First-principles data

MgSiAs2(101) on top of InAs(100) | r2SCAN+rVV10 | W_sep: 1.17 J/m² | minimum atom–atom distance between film and substrate: 2.45 Å | interfacial dipole: 0.108 eV
Im-3m W(110) on Fd-3m Ca2Nb2O7(110) | r2SCAN+rVV10 (remark: this method failed a lab check: work of separation) | W_sep: 1.09 J/m²
C2/m Ta2Te3(20-1) on F-43m BeTe(110) | r2SCAN+rVV10 (remark: this method failed a lab check: work of separation) | W_sep: 0.21 J/m²
Pnma HfSi(001) on Pm-3n V3Ge(111) | r2SCAN+rVV10 | W_sep: 3.83 J/m² | minimum atom–atom distance between film and substrate: 2.37 Å | contact potential: -0.17 eV
Tl(0001) on a Mo2C(101) substrate | r2SCAN+rVV10 | W_sep: 1.92 J/m² | interfacial distance: 2.13 Å
Fm-3m Co2FeSi(111) on P6322 Ni3N(0001) | r2SCAN+rVV10 | W_sep: 4.47 J/m² | minimum atom–atom distance between film and substrate: 2.26 Å | contact potential: -0.66 eV
Pm-3m ScAl3(110) on I-42d AgInS2(110) | r2SCAN+rVV10 (remark: this method failed a lab check: work of separation) | W_sep: 1.72 J/m²
Au(001) on a Ti-terminated PbTiO3(100) substrate | r2SCAN+rVV10 (remark: this method failed a lab check: a work of adhesion's change between two substrates) | W_sep: 0.89 J/m² | metal–substrate work of adhesion W_a (not exceeding 2σ_metal): 0.89 J/m² | contact angle: 111 °
Nb2AlC(0001) on top of Fe(111) | r2SCAN+rVV10 | W_sep: 4.34 J/m² | minimum atom–atom distance between film and substrate: 2.34 Å | contact potential: 1.04 eV
P-3m1 SrMg2As2(10-11) on P-4m2 AlInAs2(112) [zincblende (110)] | r2SCAN+rVV10 | W_sep: 0.596 J/m² | minimum atom–atom distance between film and substrate: 2.58 Å | interfacial dipole: -1.26 eV
MnPd(101) on top of Ru(10-11), coincidence cell 2 | r2SCAN+rVV10 | W_sep: 4.20 J/m² | minimum atom–atom distance between film and substrate: 2.49 Å | contact potential: -0.288 eV
Ir2Si(001) on top of Ba4Sb2O(001) | r2SCAN+rVV10 (remark: this method failed a lab check: work of separation) | W_sep: 1.58 J/m²
AlInAs2(001) [zincblende (100)] on top of BaMoO4(001) | r2SCAN+rVV10 | W_sep: 0.756 J/m² | minimum atom–atom distance between film and substrate: 2.39 Å | interfacial dipole: 1.02 eV
R3m Sb2TeSe2(0001) on Pca21 HfO2(100) | r2SCAN+rVV10 | W_sep: 0.35 J/m² | minimum atom–atom distance between film and substrate: 3.20 Å | interfacial dipole: -0.48 eV
K(110) on top of Nb3B4(001) | r2SCAN+rVV10 | W_sep: 0.82 J/m² | minimum atom–atom distance between film and substrate: 3.48 Å | contact potential: -1.65 eV
C2/c BiVO4(010) on Fm-3m Xe(111) | r2SCAN+rVV10 | W_sep: 0.20 J/m² | minimum atom–atom distance between film and substrate: 3.39 Å | interfacial dipole: 0.23 eV
Cu(100) on top of PtS2(0001) | r2SCAN+rVV10 (remark: this method failed a lab check: work of separation) | W_sep: 1.40 J/m²
NiB(111) on top of cubic ZnS(110) | r2SCAN+rVV10 (remark: this method failed a lab check: work of separation) | W_sep: 0.84 J/m²
AgCu2PS4(110) on top of Sr2NBr(10-11) | r2SCAN+rVV10 | W_sep: 0.732 J/m² | minimum atom–atom distance between film and substrate: 1.86 Å | interfacial dipole: 1.29 eV
Pnma ZrGe(010) on P21/c MoO2(10-1) | r2SCAN+rVV10 | W_sep: 2.04 J/m² | minimum atom–atom distance between film and substrate: 1.99 Å | contact potential: -1.18 eV
K(110) on a C-terminated W2C(110) substrate | r2SCAN+rVV10 | W_sep: 1.28 J/m² | metal–substrate work of adhesion W_a (not exceeding 2σ_metal): 0.265 J/m² | contact angle: 0 ° | interfacial distance: 1.90 Å
AgAlS2(101) on top of tetragonal BaTiO3(100) | r2SCAN+rVV10 | W_sep: 1.27 J/m² | minimum atom–atom distance between film and substrate: 1.76 Å | interfacial dipole: 1.67 eV
PdCoO2(01-12) on top of InOF(101) | r2SCAN+rVV10 (remark: this method failed a lab check: work of separation) | W_sep: 1.61 J/m²
ZrIr3(111) on top of Bi3Se4(0001) | r2SCAN+rVV10 | W_sep: 2.46 J/m² | minimum atom–atom distance between film and substrate: 2.34 Å | contact potential: 0.00517 eV
tetragonal ZrO2(001) on top of Ba2HfS4(001) | r2SCAN+rVV10 | W_sep: 0.82 J/m² | minimum atom–atom distance between film and substrate: 2.71 Å | interfacial dipole: 1.80 eV
RuAl(110) on HfO2(101) (tetragonal zirconia structure) | r2SCAN+rVV10 (remark: this method failed a lab check: a work of adhesion's change between two substrates) | W_sep: 1.46 J/m² | metal–substrate work of adhesion W_a (not exceeding 2σ_metal): 1.46 J/m² | contact angle: 117 °
KBr(100) on top of K2Se(111) | r2SCAN+rVV10 | W_sep: 0.252 J/m² | minimum atom–atom distance between film and substrate: 3.17 Å | interfacial dipole: 0.719 eV
CaTiO3(010) on top of AlP(100), coincidence cell 2 | r2SCAN+rVV10 | W_sep: 1.96 J/m² | minimum atom–atom distance between film and substrate: 1.82 Å | interfacial dipole: -1.20 eV
Au(100) on top of Hf2Si(211), coincidence cell 2 | r2SCAN+rVV10 | W_sep: 3.64 J/m² | minimum atom–atom distance between film and substrate: 2.47 Å | contact potential: 0.921 eV
Cr2AlC(0001) on top of KF(100) | r2SCAN+rVV10 (remark: this method failed a lab check: work of separation) | W_sep: 0.40 J/m²
TbAs(100) on top of Bi2O2Te(112) | r2SCAN+rVV10 (remark: this method failed a lab check: work of separation) | W_sep: 0.68 J/m²
In(110) on top of MgH2(100) | r2SCAN+rVV10 (remark: this method failed a lab check: work of separation) | W_sep: 0.25 J/m²